r²SCAN+rVV10 predicts that amorphous B61H31N8 at 1.175 g/cm³ (remark: a learned potential made the glass) has a vibrational entropy at 300 K of 0.870 k_B per atom and a zero-point energy of 168 meV per atom.